Calculated properties

LuMoO4 (space group C2/c) by harmonic phonons in HSE06 (with PBEsol+U's Born charges) => phonon entropy at 298 K calculated with the HSE06 hybrid functional 118.2 J/(mol K), heat capacity at 298 K in the harmonic approximation (HSE06) 113.4 J/(mol K), ω<sub>upper</sub>/ω<sub>lower</sub> of the lowest phonon gap (HSE06, 1 if none) 1.05, highest Γ-point phonon frequency without LO-TO splitting (HSE06) 832 1/cm, wavenumber of the largest imaginary mode at the HSE06 level (written as negative, 0 if absent) 0 1/cm, lowest zone-center optical phonon frequency (HSE06, imaginary shown as negative) 109 1/cm
MgFeSn2O6 (space group P1) by harmonic phonons in HSE06 (with PBEsol+U's Born charges) => phonon entropy at 298 K calculated with the HSE06 hybrid functional 179 J/(mol K), heat capacity at 298 K in the harmonic approximation (HSE06) 190 J/(mol K), ω<sub>upper</sub>/ω<sub>lower</sub> of the lowest phonon gap (HSE06, 1 if none) 1, highest Γ-point phonon frequency without LO-TO splitting (HSE06) 644 1/cm, wavenumber of the largest imaginary mode at the HSE06 level (written as negative, 0 if absent) 0 1/cm, lowest zone-center optical phonon frequency (HSE06, imaginary shown as negative) 145 1/cm